Calculated properties

Calculations on Hf3TiN4 (R-3m) with r2SCAN meta-GGA yield an in-plane strain for the best match to a 4H-SiC(0001) substrate without symmetry breaking of 2.6 %, a minimal coincident interface area (MCIA) with 4H-SiC(0001) at 2% tolerance of 107 Å², a misfit strain for the best simple symmetry-preserving match to 4H-SiC(0001) of 2.6 % and a strain ε of the best simple epitaxial fit to 4H-SiC(0001) of 2.6 %.